Y₂AuGa₈ (P4/mmm, No. 123) was studied in r2SCAN, where its width of hyperbolic range equals 0.00 eV and its mean interband ε2 from 800 to 2500 nm equals 55. Within r2SCAN, Ca₂Pd₄ZnGe₃ (P-4m2, No. 115) is found to have a width of hyperbolic range of 0.00 eV and a mean interband ε2 from 800 to 2500 nm of 34.